Simulation summary

| crystal | symmetry | method | unit cell volume (Z = 4) [Å³] | volume per atom [Å³] |
|---|---|---|---|---|
| B1 Ta1 W1 | P4/mbm | PBEsol | 152.9 | 12.74 |